r2SCAN gives monoclinic BiTaO4 (C2/c) a conventional cell volume of 316.4 Å³ and a number of formula units Z of 4. PET-OMat-S (machine-learned potential) gives HfZrN2 (Amm2) a conventional cell volume of 95.50 Å³ and a number of atoms in the cell of 8. r2SCAN gives monoclinic Cd3Hg2Se3Te2 (Cm) a conventional cell volume of 628.9 Å³, a number of formula units Z of 2 and a volume per atom of 31.45 Å³. EAM (force field) predicts that Co2Al3 (I4/mmm) (remark: doubtful: it relaxed to a cell whose proportions differ from the given one's by over 8%) has a conventional cell volume of 119.5 Å³ and a number of atoms in the cell of 10. r2SCAN predicts that TaW5Mo6 (Immm) has a conventional cell volume (24 atoms) of 381.6 Å³ and a volume per atom of 15.90 Å³. r2SCAN+rVV10 predicts that monoclinic CuHfSnO5 (P21) has a conventional cell volume (32 atoms) of 375.0 Å³. PET-OMat-S (machine-learned potential) predicts that rhombohedral CuCdZn5Se7 (R3m) has a conventional cell volume (hexagonal axes, Z = 3) of 1010 Å³. r2SCAN+rVV10 predicts that cubic Mg2NiSn (F-43m) has a conventional cell volume (Z = 4) of 273.3 Å³.